Calculated properties

rev-vdW-DF2 predicts that 4H-SnS2 (at 8 GPa) has a median energy of optical excitations of 4.564 eV.